First-principles data

Ni<sub>3</sub>Tl<sub>2</sub>S<sub>2</sub> in R-3m / r²SCAN / average imaginary part of the interband relative permittivity (800–2500 nm) 23
NaScO<sub>2</sub> in R-3m, lattice fixed to that of NaYbO<sub>2</sub> / DSH / theoretical energy band gap 6.92 eV
Ni5RhIn3Sn3 in Pmm2 / r²SCAN / Ni-3d N(E<sub>F</sub>) per eV per Ni atom 0.69 / Rh-4d N(E<sub>F</sub>) per eV per Rh atom 0.60 / In-5s N(E<sub>F</sub>) per eV per In atom 0.027 / In-5p N(E<sub>F</sub>) per eV per In atom 0.31 / Sn-5s N(E<sub>F</sub>) per eV per Sn atom 0.037 / Sn-5p N(E<sub>F</sub>) per eV per Sn atom 0.29
Dy<sub>4</sub>O<sub>4</sub>(BO<sub>3</sub>)Cl in P2<sub>1</sub>/c / r2SCAN shifted to the HSE06 gap / index of refraction at 8° to the a-axis for a wavelength of 589 nm 1.86 / index of refraction for b-polarized light (589 nm) 1.91 / 589 nm index of refraction with vibration direction nearly normal to (001) 1.91
K<sub>3</sub>NaCr<sub>2</sub>Cl<sub>9</sub> in P-3m1 / r2SCAN+U+rVV10 shifted to the HSE06 gap / index of refraction at 589 nm for light polarized perpendicular to the c-axis 1.55 / real part of the refractive index for E ∥ c at 589 nm 1.31
ScAlN<sub>2</sub> in Pmc2<sub>1</sub>, Sc 2p photoelectron line, reference: scandium, in space group 194 / r²SCAN / E<sub>B</sub> referred to the valence-band maximum (VBM) 397.93 eV / ΔBE -0.37 eV / ΔBE (initial-state contribution) -2.42 eV / final-state contribution to the core-level shift 2.06 eV
Pnma GdGaO3(001) on P-3m1 CaMg2Bi2(10-11) / r2SCAN+rVV10 with HSE06 band edges (remark: 4f levels left out) / valence band offset E<sub>v</sub>(GdGaO<sub>3</sub>) − E<sub>v</sub>(CaMg<sub>2</sub>Bi<sub>2</sub>) -4.50 eV / conduction band offset E<sub>c</sub>(GdGaO<sub>3</sub>) − E<sub>c</sub>(CaMg<sub>2</sub>Bi<sub>2</sub>) 0.75 eV
CaMg(TeO<sub>3</sub>)<sub>2</sub> in C2/c, T/K = 300 / r²SCAN / 50% thermal conductivity accumulation frequency 49 cm-1 / 90% thermal conductivity accumulation frequency 273 cm-1